Computed values

HSE predicts that zircon-type ScVO4 [I41/amd] has a unit cell volume of 279.9 Å³, a number of atoms in the cell of 24 and a volume per atom of 11.66 Å³. PET-OMat-S (machine-learned potential) gives SnTe [P6₃/mmc] a unit-cell volume of 165.3 Å³ and a number of formula units Z of 2. GGA-PBE predicts that Ge has a volume of the conventional unit cell (8 atoms) of 191.7 Å³. GGA-PBEsol gives Zn₄SSe₃ [Pm] a unit cell volume of 172.8 Å³ and a number of atoms in the cell of 8. HSE gives CuZn₂GaTe₄ [P-42m] a volume of the unit cell of 226.5 Å³ and a number of atoms in the cell of 8. GGA-PBEsol predicts that NbTiO₄ [P4/mmm] has a cell volume V (Z = 1) of 57.80 Å³ and a volume per atom of 9.633 Å³. GGA-PBE gives AlPO₄ [C2] a unit cell volume (36 atoms) of 639.7 Å³. r²SCAN predicts that 2H-Si has a unit cell volume of 80.45 Å³ and a number of atoms in the cell of 4.